Calculations on Cr on Sn's site in BeSnP2 [I-42d] with r2SCAN with HSE06 band edges (remark: further charges may be stable) yield a number of unpaired electrons in the 0 charge state of 2 and a number of unpaired electrons in the -1 charge state of 3.
Calculations on WV3O8 [Cmmm] (-1% biaxial strain in the (001) plane) with r2SCAN yield a net magnetic moment μ of 0.42 Bohr magnetons per atom.
With HSE06, we obtain for Tl<sub>2</sub>Pd<sub>3</sub>PtS<sub>6</sub> [P-3m1, no. 164] a calculated bandgap energy of 1.48 eV.
With r2SCAN, we obtain for MgGa<sub>5</sub>O<sub>8</sub>(310) [F-43m, no. 216] (half a plane of Ga<sub>2</sub>O<sub>4</sub> termination above 2 O) a surface relaxation Δz of the outer Ga atoms (relative to the slab center, outward positive) of -0.35 angstrom.